Calculations on Pb₂HfTiSe₆ in P-1, No. 2 with r2SCAN yield a volume of the conventional unit cell (10 atoms) of 274.7 Å³ and a volume per atom of 27.47 Å³.

Calculations on TbPdIn in P-62m with PBE yield a unit cell volume (Z = 3) of 200.5 Å³.

With PBE, we obtain for FeRh4Al3 in Im-3m a unit cell volume (16 atoms) of 216.0 Å³.

Calculations on BaRuGa₃ in Pm-3m, No. 221 with r2SCAN yield a cell volume of 112.9 Å³, a number of formula units Z of 1 and a volume per atom of 22.58 Å³.